- PbSi$_5$C$_3$Ge$_3$ (space group P3m1): PBE conventional cell volume 193.1 Å³, number of atoms in the cell 12
- ordered Sr$_3$Al$_{1.5}$Ga$_{0.5}$As$_4$ (space group P1): PET-OMAD-S+D3(BJ) (machine-learned potential) conventional cell volume (18 atoms) 453.0 Å³
- MgSiN2 (space group R3m): rSCAN conventional cell volume (hexagonal axes, Z = 3) 128.9 Å³
- V$_2$O (space group P4$_2$/mnm): r2SCAN conventional cell volume (6 atoms) 67.26 Å³
- TiTaH4 (space group Pmmn): r2SCAN conventional cell volume 88.68 Å³, number of atoms in the cell 12
- ferroelectric KDA: r2SCAN conventional cell volume 835.2 Å³, number of atoms in the cell 64, volume per atom 13.05 Å³
- LuPdCuSn (space group F$\bar{4}$3m): r2SCAN conventional cell volume (Z = 4) 286.3 Å³
- NiCoCrO$_4$ (space group P4$_1$22): r2SCAN+U conventional cell volume (Z = 4) 282.2 Å³